Task: estimate the r²SCAN+rVV10 with HSE06 band edges result for orthorhombic perovskite SrNbO$_{3}$(100)/rhombohedral RbLaSe$_{2}$(10$\bar{1}$4) (remark: this method failed a lab check: a barrier's change between two metals on one substrate).
Answer: E$_{c}$ − E$_{F}$ at the interface 0.349 eV and E$_{F}$ − E$_{v}$ at the interface 2.52 eV

Q: What does r²SCAN+rVV10 with HSE06 band edges give for hexagonal ZrB$_{2}$(10$\bar{1}$1)/monoclinic HfO$_{2}$(11$\bar{1}$) (remark: this method failed a lab check: a barrier's change between two metals on one substrate)?
A: The E$_{c}$ − E$_{F}$ at the interface is 1.99 eV and the E$_{F}$ − E$_{v}$ at the interface is 3.67 eV.